Simulation summary

Compound; Space group; Method; Result
Zn2InAl3O8; Cm; MACE-MPA-0 (machine-learned potential); "volume of the conventional unit cell 302.6 Å³; number of atoms in the cell 28"
La2MnIr3P4; P-4m2; r²SCAN; "volume of the conventional unit cell 167.8 Å³; number of atoms in the cell 10; volume per atom 16.78 Å³"
YLuV2O8; I-4m2; DFT-LDA; "volume of the conventional unit cell 297.9 Å³; number of atoms in the cell 24"
Ni3V2O8; R-3m; r²SCAN+U; volume of the conventional unit cell (hexagonal axes, Z = 3) 416.1 Å³